Calculations on B$_{2}$BaHfO$_{6}$ (No. 167) with HSE06 yield a bulk modulus in HSE06 of 97 GPa, a shear modulus in HSE06 of 38 GPa and a Young's modulus in HSE06 of 101 GPa.
Calculations on Ba2InNbO6 (Fm-3m) with HSE06 yield a bulk modulus in HSE06 of 157 GPa, a shear modulus in HSE06 of 87 GPa and a Young's modulus in HSE06 of 220 GPa.